DFT results

1. ZnInGaO4 in R3m, lithium at the gallium position: r2SCAN with HSE06 band edges E_ZPL (electron capture, initial charge -1) 1.22 eV, ⟨ħω⟩ (e⁻ capture, initial q = -1) 48 meV, classical barrier for nonradiative electron capture in the -1 charge state 0.03 eV
2. LaYTi in P4/nmm: r2SCAN logarithmic derivative of the magnetic moment with respect to volume 1.08, bulk modulus of elasticity 41.1 GPa